First-principles data

formula & space group & case & functional & result \\
\hline
ordered Mg₂Sn₀.₇₅Si₀.₂₅ & No. 221 & - & DFT-r2SCAN & density-of-states mass of conduction electrons 1.1 m0; effective DOS Nc (T = 300 K) 2.7e+19 cm^-3; gap to the next-higher conduction band 0.00 eV; mh* 0.31 m0; DOS effective mass m*_DOS (holes) 1.3 m0; effective density of states in the valence band at room temperature 3.9e+19 cm^-3 \\
1T-zirconium(IV) sulfide & - & S 2p core-level photoemission, reference: 2H-TaS2, in space group 194 & DFT-r2SCAN & core-level-to-VBM binding energy difference 160.44 eV; core-level binding energy shift -0.37 eV; initial-state shift -0.83 eV; final-state contribution to the CLS 0.47 eV \\
calcium scandate (001) & No. 63 & - & DFT-r2SCAN & γ_surf 1.33 J m⁻² \\
ordered Rb₂Al₂.₅In₀.₅ & No. 44 & - & DFT-HSE06 & average distance between Al and its 4 nearest neighbours 2.741 Å \\